Calculated properties

compound & symmetry & functional & result \\
\hline
calcium silver plutonium sulfide CaAg$_2$PuS$_4$ & I$\bar{4}$m2 & r2SCAN meta-GGA & sizes of spin moments (with spin-orbit coupling, Pu) 4.05 μB; net spin moment (with spin-orbit coupling) 3.99 μB per formula unit \\
uranium neptunium oxide UNpO$_5$ & C2/c & r2SCAN+U & sizes of spin moments (with spin-orbit coupling, U) 0.72 μB; sizes of spin moments (with spin-orbit coupling, Np) 1.65 μB \\
C14 W$_2$Co$_3$Si & - & r2SCAN meta-GGA & sizes of spin moments (with spin-orbit coupling, Co) 0.25 μB; net spin moment (with spin-orbit coupling) 0.85 μB per formula unit \\
Sr-Ni-Pt-Sn compound Sr$_2$NiPt$_4$Sn$_3$ & P$\bar{4}$m2 & r2SCAN meta-GGA & sizes of spin moments (with spin-orbit coupling, Ni) 0.81 μB \\
cesium indium plutonium iodide CsIn$_2$PuI$_6$ & P1 & r2SCAN+U & sizes of spin moments (with spin-orbit coupling, Pu) 4.77 μB; net spin moment (with spin-orbit coupling) 4.87 μB per formula unit \\
potassium uranium titanium selenide K$_2$U$_2$TiSe$_6$ & C2/m & r2SCAN+rVV10 & sizes of spin moments (with spin-orbit coupling, U) 2.12 μB; sizes of spin moments (with spin-orbit coupling, Ti) 1.08 μB; net spin moment (with spin-orbit coupling) 5.78 μB per formula unit \\
V5W4Fe & P4/mmm & r2SCAN meta-GGA & sizes of spin moments (with spin-orbit coupling, Fe) 2.40 μB; net spin moment (with spin-orbit coupling) 0.32 μB per formula unit \\
Ta$_3$Te$_4$S$_2$ & P3m1 & r2SCAN+rVV10 & sizes of spin moments (with spin-orbit coupling, Ta) 0.23 μB; net spin moment (with spin-orbit coupling) 1.29 μB per formula unit \\